DFT results

Li4SrN2 [I41/amd, no. 141], holes in the valence band by HSE06 + spin-orbit coupling → Seebeck coefficient at 300 K and a carrier concentration of 1e+18 cm⁻³ 687 μV/K, Seebeck coefficient at 300 K and a carrier concentration of 1e+19 cm⁻³ 488 μV/K, Seebeck coefficient at 300 K and a carrier concentration of 1e+20 cm⁻³ 290 μV/K, Seebeck coefficient at 300 K and a carrier concentration of 1e+21 cm⁻³ 100 μV/K
ordered Mg2.5Zn0.5N2 [Pmmn, no. 59], n-type carriers by r2SCAN + spin-orbit coupling → Seebeck coefficient at 300 K and a carrier concentration of 1e+18 cm⁻³ -280 μV/K, Seebeck coefficient at 300 K and a carrier concentration of 1e+19 cm⁻³ -112 μV/K, Seebeck coefficient at 300 K and a carrier concentration of 1e+20 cm⁻³ -30 μV/K
NbSe2Cl2 [P-1, no. 2], n-type carriers by HSE06 + spin-orbit coupling → Seebeck coefficient at 300 K and a carrier concentration of 1e+18 cm⁻³ -662 μV/K, Seebeck coefficient at 300 K and a carrier concentration of 1e+19 cm⁻³ -464 μV/K, Seebeck coefficient at 300 K and a carrier concentration of 1e+20 cm⁻³ -269 μV/K, Seebeck coefficient at 300 K and a carrier concentration of 1e+21 cm⁻³ -88 μV/K
HgCd2Se2S [Cmc21, no. 36], holes in the valence band by HSE06 + spin-orbit coupling → Seebeck coefficient at 300 K and a carrier concentration of 1e+18 cm⁻³ 502 μV/K, Seebeck coefficient at 300 K and a carrier concentration of 1e+19 cm⁻³ 309 μV/K, Seebeck coefficient at 300 K and a carrier concentration of 1e+20 cm⁻³ 138 μV/K, Seebeck coefficient at 300 K and a carrier concentration of 1e+21 cm⁻³ 50 μV/K
InGa2Sb3 [Cc, no. 9], n-type carriers by HSE06 + spin-orbit coupling → Seebeck coefficient at 300 K and a carrier concentration of 1e+18 cm⁻³ -96 μV/K, Seebeck coefficient at 300 K and a carrier concentration of 1e+19 cm⁻³ -57 μV/K, Seebeck coefficient at 300 K and a carrier concentration of 1e+20 cm⁻³ -81 μV/K
YVO2(SeO3)2 [Aem2, no. 39], holes in the valence band by r2SCAN + spin-orbit coupling → Seebeck coefficient at 300 K and a carrier concentration of 1e+18 cm⁻³ 596 μV/K, Seebeck coefficient at 300 K and a carrier concentration of 1e+19 cm⁻³ 398 μV/K, Seebeck coefficient at 300 K and a carrier concentration of 1e+20 cm⁻³ 200 μV/K, Seebeck coefficient at 300 K and a carrier concentration of 1e+21 cm⁻³ 38 μV/K
Ge3(PO4)F3 [P1, no. 1], n-type carriers by HSE06 + spin-orbit coupling → Seebeck coefficient at 300 K and a carrier concentration of 1e+18 cm⁻³ -599 μV/K, Seebeck coefficient at 300 K and a carrier concentration of 1e+19 cm⁻³ -402 μV/K, Seebeck coefficient at 300 K and a carrier concentration of 1e+20 cm⁻³ -218 μV/K, Seebeck coefficient at 300 K and a carrier concentration of 1e+21 cm⁻³ -94 μV/K
CaSn(BO3)2 [R-3, no. 148], holes in the valence band by r2SCAN + spin-orbit coupling → Seebeck coefficient at 300 K and a carrier concentration of 1e+18 cm⁻³ 766 μV/K, Seebeck coefficient at 300 K and a carrier concentration of 1e+19 cm⁻³ 568 μV/K, Seebeck coefficient at 300 K and a carrier concentration of 1e+20 cm⁻³ 371 μV/K, Seebeck coefficient at 300 K and a carrier concentration of 1e+21 cm⁻³ 180 μV/K